First-principles data

Compound; Symmetry; Functional; Formation energy [eV per atom]
gold indium antimonide (AuInSb2); P2/m; r²SCAN+rVV10; -0.05